La10Sn4N3 (I4/mmm, no. 139) by DFT-r2SCAN -> Sn 5p orbital occupancy per atom 3.0, normalized first moment of the occupied Sn 5p projected density of states about EF -1.81 eV, N 2p orbital occupancy per atom 3.9, normalized first moment of the occupied N 2p projected density of states about EF -3.28 eV
Ce2Fe17H3 (R-3m, no. 166) by DFT-r2SCAN -> H 1s orbital occupancy per atom 1.2, normalized first moment of the occupied H 1s projected density of states about EF -6.64 eV